Crystal & Space group & Method & ρ × λ (worst axis) [×10⁻¹⁶ Ω m²] \\
\hline
Ir$_4$Ni$_5$Si$_4$ & I4/m, tetragonal & r²SCAN & 13.8 \\